Computed values

NaNCO (R3m), at 12 GPa by DFT-PBEsol → dilatation ΔV/V -22.97 %
V2Ru3Be (P-3m1) by DFT (r2SCAN) → crystal density 9.16 g/cc, energy above the lowest-energy combination of other phases -29 meV/atom, cohesive energy 5.80 eV per atom, electronic density of states at the Fermi level N(EF) 0.28 per eV per atom
MnInO3 (P-1) by r²SCAN+U → stiffness matrix element C11 287 GPa, stiffness matrix element C12 142 GPa, stiffness matrix element C13 115 GPa, stiffness matrix element C22 249 GPa, stiffness matrix element C23 112 GPa, stiffness matrix element C33 242 GPa
Ge2Te3 (P-31m), (0001) facet by r²SCAN+D4 → vacuum work function 5.0 eV